First-principles data

formula, space group, case, method, remark, result
RbCa2TaO5, Immm, -, PBEsol, -, formation energy from the elements -2.88 eV per atom
Y4Hf3O12, P-1, interstitial Y, HSE06, -, ε(3+/+) − E_v 4.74 eV; E_c − ε(3+/+) 1.37 eV
triclinic intermetallic PdAu3Zn, "P-1, No. 2", -, r²SCAN, -, bulk modulus B 152 GPa
tetragonal Mo3B2 (molybdenum boride), "P4/mbm, No. 127", "u: 4.0, double counting: fixed, bands: r2scan, kelvin: 600", r2SCAN+DMFT at 600 K with U = 4 eV and a fixed double counting, -, "spectral weight on magnetic ions normalised to the total at the poorer edge of the DMFT energy gap, assigned 0 if there is no gap or a broad band sets it 0.00 %"
S4I2O15, P1, -, r2SCAN+rVV10, -, formation energy relative to the convex hull 0.0 meV atom⁻¹; cohesive energy 3.77 eV per atom; theoretical density 3.48 g/cm³; energy of formation including the spin-orbit interaction -1.008 eV per atom
rhombohedral Cr3 Ge1 Na3 O8, "R-3m, No. 166", -, r2SCAN+U, -, electron effective mass m* 1.60 mₑ
tetragonal Am1 O12 P4 Tl2, "I-4, No. 82", -, r2SCAN shifted to the HSE06 gap, -, calculated offset of the absorption onset above the band gap 0.11 eV; energy at which direct absorption first reaches 10 per micrometre 6.35 eV; direct contribution to the absorption coefficient at 589 nm 1.5 per μm; theoretical maximum power conversion efficiency of a 0.5 μm thick solar cell from direct absorption 28.7 %
La3Ni4Cu2, C2/m, -, r²SCAN, -, mean Bader charge on lanthanum atoms 1.43 e; mean Bader charge on nickel atoms -0.76 e; mean Bader charge on copper atoms -0.62 e
Ir2NiPtCu6, Pm, -, PET-OMat-S (machine-learned potential), -, mean atomic volume 12.9 Å^3/atom
rhombohedral Rb2AuCl (rubidium gold chloride), "R-3m, No. 166", "Se-on-Cl substitution (Se_Cl), 1 in 7", HSE06, -, substitutional energy 3.05 eV
rhombohedral Al1 As4 Ga5 P2, "R3, No. 146", -, PBEsol, doubtful, ε_s 13.4
trigonal MgSnTe2 (magnesium tin telluride), "P3m1, No. 156", -, r2SCAN + SOC, -, VB spin splitting 200 meV; conduction band spin-splitting energy 74 meV; conduction-band spin-splitting coefficient α 1.1 eV Å